Q: What does Boltzmann equation in r2SCAN+rVV10 give for chalcopyrite ZnGeSb2 (I-42d)?
A: The fraction of the phonon thermal conductivity carried by interband tunneling at 300 K (r2SCAN BTE) is 0.85 %, the highest-to-lowest directional ratio of lattice thermal conductivity κ_l at 300 K obtained by solving the BTE with r2SCAN force constants is 1.04, the lowest principal lattice thermal conductivity at 300 K from the phonon Boltzmann equation with r2SCAN force constants is 16.27 W/(m K), the r2SCAN+vdW average phonon linewidth-to-frequency ratio at 300 K is 0.6 % and the lattice thermal conductivity (κ_xx + κ_yy + κ_zz)/3 at 300 K (r2SCAN, BTE) is 16.73 W/(m K).

Task: estimate the Boltzmann equation in r2SCAN result for scheelite-type scandium vanadate.
Answer: fraction of the phonon thermal conductivity carried by interband tunneling at 300 K (r2SCAN BTE) 12.69 %, highest-to-lowest directional ratio of lattice thermal conductivity κ_l at 300 K obtained by solving the BTE with r2SCAN force constants 1.46, lowest principal lattice thermal conductivity at 300 K from the phonon Boltzmann equation with r2SCAN force constants 4.17 W/(m K), mean relative phonon linewidth at 300 K (r2SCAN) 2.5 % and directionally averaged lattice contribution to the thermal conductivity at 300 K (DFT, r2SCAN) 5.46 W/(m K)

Q: What does Boltzmann equation in r2SCAN+rVV10 give for rhombohedral Bi3InS6 (R3m)?
A: The fraction of the phonon thermal conductivity carried by interband tunneling at 300 K (r2SCAN BTE) is 17.59 %, the mean relative phonon linewidth at 300 K (BTE, r2SCAN) is 5.86 % and the lattice thermal conductivity (κ_xx + κ_yy + κ_zz)/3 at 300 K (r2SCAN, BTE) is 1.46 W/(m K).

Q: What does Boltzmann equation in r2SCAN give for monoclinic Ag2Ga2TeS3 (C2)?
A: The fraction of the phonon thermal conductivity carried by interband tunneling at 300 K (r2SCAN BTE) is 18.85 %, the highest-to-lowest directional ratio of lattice thermal conductivity κ_l at 300 K obtained by solving the BTE with r2SCAN force constants is 1.26, the lowest principal lattice thermal conductivity at 300 K from the phonon Boltzmann equation with r2SCAN force constants is 0.57 W/(m K), the mean relative phonon linewidth at 300 K (BTE, r2SCAN) is 4.38 % and the lattice thermal conductivity (κ_xx + κ_yy + κ_zz)/3 at 300 K (r2SCAN, BTE) is 0.64 W/(m K).

Q: What does Boltzmann equation in r2SCAN give for wurtzite manganese(II) selenide?
A: The fraction of the phonon thermal conductivity carried by interband tunneling at 300 K (r2SCAN BTE) is 0.67 % and the mean relative phonon linewidth at 300 K (BTE, r2SCAN) is 1.62 %.

Q: What does Boltzmann equation in r2SCAN+rVV10 give for tetragonal Cu2MgSnTe4 (I-42m)?
A: The fraction of the phonon thermal conductivity carried by interband tunneling at 300 K (r2SCAN BTE) is 1.21 %, the highest-to-lowest directional ratio of lattice thermal conductivity κ_l at 300 K obtained by solving the BTE with r2SCAN force constants is 1.27, the lowest principal lattice thermal conductivity at 300 K from the phonon Boltzmann equation with r2SCAN force constants is 5.08 W/(m K), the r2SCAN+vdW average phonon linewidth-to-frequency ratio at 300 K is 1.5 % and the lattice thermal conductivity (κ_xx + κ_yy + κ_zz)/3 at 300 K (r2SCAN, BTE) is 6.00 W/(m K).

Task: estimate the Boltzmann equation in r2SCAN result for wurtzite zinc telluride.
Answer: fraction of the phonon thermal conductivity carried by interband tunneling at 300 K (r2SCAN BTE) 0.00 %, highest-to-lowest directional ratio of lattice thermal conductivity κ_l at 300 K obtained by solving the BTE with r2SCAN force constants 1.03, lowest principal lattice thermal conductivity at 300 K from the phonon Boltzmann equation with r2SCAN force constants 15.67 W/(m K), mean relative phonon linewidth at 300 K (BTE, r2SCAN) 1.00 % and directionally averaged lattice contribution to the thermal conductivity at 300 K (DFT, r2SCAN) 15.85 W/(m K)
In experiments on ZnTe (cubic, F-43m), the thermal conductivity is 0.18 W/(cm K) (300 K).

Task: estimate the Boltzmann equation in r2SCAN result for orthorhombic Ca3Sn2O7 (Cmc2_1).
Answer: fraction of the phonon thermal conductivity carried by interband tunneling at 300 K (r2SCAN BTE) 13.46 %, highest-to-lowest directional ratio of lattice thermal conductivity κ_l at 300 K obtained by solving the BTE with r2SCAN force constants 1.29, κ_lat along the lowest-conductivity axis (T = 300 K, r²SCAN) 4.12 W/(m K), mean relative phonon linewidth at 300 K (BTE, r2SCAN) 1.99 % and lattice thermal conductivity (κ_xx + κ_yy + κ_zz)/3 at 300 K (r2SCAN, BTE) 4.76 W/(m K)